First-principles data

DFT (r2SCAN) run on Zn₂AgBa₈ in C2/m finished: E_hull = 50 meV per atom, energy of cohesion = 2.09 eV per atom, electronic DOS g(E_F) = 1.04 per eV per atom, bare electronic specific heat coefficient γ = 26.8 mJ/(mol K²), mass per unit volume = 4.49 g/cm³
DFT (r2SCAN) run on ordered Mg₀.₅Zn₀.₅Au in P4/mmm finished: E_hull = 6 meV per atom, energy of cohesion = 2.93 eV per atom, electronic DOS g(E_F) = 0.23 per eV per atom, bare electronic specific heat coefficient γ = 1.10 mJ/(mol K²), mass per unit volume = 12.16 g/cm³, formation energy with SOC = -0.431 eV per atom
DFT (r2SCAN) run on Pd2CuAu2 in C2/m finished: E_hull = 42 meV per atom, energy of cohesion = 3.88 eV per atom, electronic DOS g(E_F) = 0.32 per eV per atom, bare electronic specific heat coefficient γ = 3.80 mJ/(mol K²), mass per unit volume = 14.53 g/cm³, formation energy with SOC = -0.099 eV per atom
DFT (r2SCAN) run on Ca5Ga4Al in P4/mmm finished: E_hull = 74 meV per atom, energy of cohesion = 2.96 eV per atom, electronic DOS g(E_F) = 0.43 per eV per atom, bare electronic specific heat coefficient γ = 10.2 mJ/(mol K²), mass per unit volume = 3.43 g/cm³